Computed values

According to r2SCAN shifted to the HSE06 gap, K2ZrRe2N6 (space group C2/m) has a refractive index at long wavelengths of 2.52, an electronic permittivity of 6.33, a refractive index at 589 nm of 2.84, a birefringence at long wavelengths of 0.411, a birefringence at 589 nm of 0.449 and an onset of direct absorption at 1 per μm of 2.28 eV.
At the DD-RSH-CAM level, P on O's site in ZrO2 (space group P42/nmc) (remark: further charges may be stable) shows a transition level above valence band (+3/+1) of 3.79 eV, a transition level below conduction band (+3/+1) of 2.86 eV, a transition level above valence band (+1/-1) of 4.31 eV and a transition level below conduction band (+1/-1) of 2.35 eV.
According to r2SCAN+rVV10, Sr4GeTeI2 (space group P2/m) has an energy above hull of 19 meV/atom, a cohesive energy of 3.67 eV/atom, a density of 4.40 g/cm³ and a formation energy with spin-orbit coupling of -1.503 eV/atom.
At the r2SCAN+U+rVV10 level, the nickel manganese iodide NiMnI4 (space group R-3m, No. 166) shows an electron density of states mass of 5.6 m_e, an effective density of conduction states at 300 K of 3.3e+20 per cm³, a distance to the next conduction band of its spin of 0.07 eV, a distance to the conduction bottom of the other spin of 1.07 eV, a hole mass of 1.6 m_e and a hole density of states mass of 2.3 m_e.
At the r2SCAN level, intermetallic ZrV6Sn6 (space group P6/mmm, No. 191) shows a resistivity times mean free path along worst axis of 32.0 ×10⁻¹⁶ Ω m² and a spin polarisation of current of 0.0 %.
At the r2SCAN level, intermetallic YAu7Zn5 (space group Imm2, No. 44) shows a unscreened plasma energy of free electrons of 5.06 eV, a least unscreened plasma energy over polarisations of 4.86 eV, a plasmonic quality −ε1/ε2 at 633 nm of 0.98, a sunlight absorbed by an opaque piece of 26 %, a daylight through a 10 nm film of 25 % and a width of hyperbolic range of 0.00 eV.
At the r2SCAN level, Ag2CuS4Si (space group I-4, No. 82) shows a bulk modulus of 71 GPa.
According to r2SCAN, intermetallic LaMgZn11 (space group C2/m, No. 12) has a nearest neighbours (Zn–Zn) of 2.56 Å, a nearest neighbours (Mg–Zn) of 2.64 Å and a nearest neighbours (La–Zn) of 3.20 Å.
According to PBEsol+DMFT, intermetallic GaMnIr2 (space group P4/mmm, No. 123) has a largest lasting moment of a d shell in the paramagnet of 3.546 μB and a largest instantaneous moment of a d shell of 3.714 μB.
According to r2SCAN, BaCaSn2O6 (space group Pmc21) has an energy above hull of 47 meV/atom, a cohesive energy of 5.20 eV/atom, a density of 6.34 g/cm³ and a formation energy with spin-orbit coupling of -2.430 eV/atom.
According to r2SCAN+rVV10, amorphous In59Sn41 oxide (remark: a learned potential made the glass; this method failed its lab check; its conductivities tend to be low) has a Allen-Feldman thermal conductivity (100 K) of 0.441 W/(m K), a Allen-Feldman thermal conductivity (150 K) of 0.582 W/(m K), a Allen-Feldman thermal conductivity (200 K) of 0.680 W/(m K), a Allen-Feldman thermal conductivity (250 K) of 0.749 W/(m K), a Allen-Feldman thermal conductivity (400 K) of 0.854 W/(m K) and a Allen-Feldman thermal conductivity (500 K) of 0.885 W/(m K).
According to r2SCAN+D3(BJ), a neutral Se-on-S antisite (site 1 of 3) in ZrSnS3Se (space group Cm) (36-atom cell) has a mean outward shift of the defect site's first shell of neighbours of 0.038 Å and a largest shift of a host atom of 0.139 Å.
At the r2SCAN with HSE06 band edges level, the point defect N_O in hafnium zirconium oxide Hf3ZrO8 (space group P1, No. 1) (1a position (0.81, 0.75, 0.74), optimal growth conditions for forming this defect) shows a formation energy with Fermi level in mid gap of 1.01 eV.
At the r2SCAN+D3(BJ)-ATM level, S3SeVW (space group P3m1, No. 156) shows a volume of 18.5 Å³ per atom.
According to r2SCAN, Ag2Ba2F2STe (space group P4mm, No. 99) (remark: signs depend on the cell's orientation) has a piezoelectric strain coefficient (d15) of 2.6 pC/N, a piezoelectric strain coefficient (d31) of -0.2 pC/N and a piezoelectric strain coefficient (d33) of 0.4 pC/N.
At the r2SCAN level, the yttrium gallium oxide YGaO2 (space group P3m1, No. 156) shows a theoretical band gap of 0.00 eV.